{"formula": "lead selenite(001) surface", "sg": "P21/m, No. 11", "xc": "band alignment (HSE06, as a correction to r2SCAN+rVV10)", "limiting barrier from CdTe by HSE06 [eV]": 0.34, "barrier for holes from CdTe by HSE06 at the most stable face [eV]": 0.34, "barrier for electrons from CdTe by HSE06 at the most stable face [eV]": 2.12}